Simulation summary

Ti3Mo2Pt (Cmmm, orthorhombic) by r2SCAN meta-GGA → Fermi-level density of states 0.74 per eV per atom
MgIrB (P6222, hexagonal) by r2SCAN meta-GGA → Fermi-level density of states 0.24 per eV per atom